Simulation summary

r²SCAN predicts that V6CoRh (space group Pm-3) has a ΔE_hull of 11 meV/atom, a cohesive energy of 5.03 eV per atom, a density of states at the Fermi level of 0.57 per eV per atom, a band-structure Sommerfeld coefficient γ_band of 10.64 mJ/(mol K²) and a volumetric mass density of 7.55 g/cm³.

r²SCAN predicts that NiPd₇Pt₄ (space group No. 164) has a ΔE_hull of 30 meV/atom, a cohesive energy of 4.70 eV per atom, a density of states at the Fermi level of 1.34 per eV per atom, a band-structure Sommerfeld coefficient γ_band of 37.9 mJ/(mol K²), a volumetric mass density of 14.84 g/cm³ and a DFT+SOC formation energy of -0.026 eV per atom.

r²SCAN predicts that Hf₂VRh (space group No. 123) has a ΔE_hull of 0.0 meV/atom, a cohesive energy of 6.23 eV per atom, a density of states at the Fermi level of 0.83 per eV per atom, a band-structure Sommerfeld coefficient γ_band of 7.80 mJ/(mol K²), a volumetric mass density of 11.95 g/cm³ and a DFT+SOC formation energy of -0.525 eV per atom.

r²SCAN predicts that YInGa2 (space group P4/mmm) has a ΔE_hull of 69 meV/atom, a cohesive energy of 3.56 eV per atom, a density of states at the Fermi level of 0.37 per eV per atom, a band-structure Sommerfeld coefficient γ_band of 3.48 mJ/(mol K²) and a volumetric mass density of 6.79 g/cm³.

r²SCAN predicts that RhIr₂Ga₈ (space group No. 12) has a ΔE_hull of 113 meV/atom, a cohesive energy of 4.19 eV per atom, a density of states at the Fermi level of 0.24 per eV per atom, a band-structure Sommerfeld coefficient γ_band of 6.1 mJ/(mol K²), a volumetric mass density of 9.57 g/cm³ and a DFT+SOC formation energy of -0.333 eV per atom.

r²SCAN gives Ba₂SrAu₆ (space group No. 191) a ΔE_hull of 9 meV/atom, a cohesive energy of 3.73 eV per atom, a density of states at the Fermi level of 0.30 per eV per atom, a band-structure Sommerfeld coefficient γ_band of 6.39 mJ/(mol K²), a volumetric mass density of 10.37 g/cm³ and a DFT+SOC formation energy of -0.784 eV per atom.

r2SCAN+rVV10 gives U₃HfSb₅ (space group No. 193) a ΔE_hull of 0.0 meV/atom, a cohesive energy of 4.98 eV per atom, a density of states at the Fermi level of 0.59 per eV per atom, a band-structure Sommerfeld coefficient γ_band of 12.42 mJ/(mol K²), a volumetric mass density of 10.71 g/cm³ and a DFT+SOC formation energy of -0.683 eV per atom.

r²SCAN gives LaPtAgAl5 (space group Imm2) a ΔE_hull of 55 meV/atom, a cohesive energy of 4.42 eV per atom, a density of states at the Fermi level of 0.29 per eV per atom, a band-structure Sommerfeld coefficient γ_band of 5.52 mJ/(mol K²), a volumetric mass density of 6.30 g/cm³ and a DFT+SOC formation energy of -0.617 eV per atom.

r²SCAN gives SrPd₂Al₂ (space group No. 139) a ΔE_hull of 32 meV/atom, a cohesive energy of 4.19 eV per atom, a density of states at the Fermi level of 0.44 per eV per atom, a band-structure Sommerfeld coefficient γ_band of 5.25 mJ/(mol K²) and a volumetric mass density of 5.83 g/cm³.

r²SCAN gives SrAg₅Al₇ (space group No. 44) a ΔE_hull of 11 meV/atom, a cohesive energy of 3.32 eV per atom, a density of states at the Fermi level of 0.24 per eV per atom, a band-structure Sommerfeld coefficient γ_band of 7.3 mJ/(mol K²) and a volumetric mass density of 5.76 g/cm³.

r²SCAN gives Y₂Rh₂Zn (space group No. 71) a ΔE_hull of 0.0 meV/atom, a cohesive energy of 4.93 eV per atom, a density of states at the Fermi level of 0.49 per eV per atom, a band-structure Sommerfeld coefficient γ_band of 5.80 mJ/(mol K²) and a volumetric mass density of 7.54 g/cm³.

r²SCAN gives AgGa (space group Pmmn) a ΔE_hull of 34 meV/atom, a cohesive energy of 2.83 eV per atom, a density of states at the Fermi level of 0.25 per eV per atom, a band-structure Sommerfeld coefficient γ_band of 1.20 mJ/(mol K²) and a volumetric mass density of 8.70 g/cm³.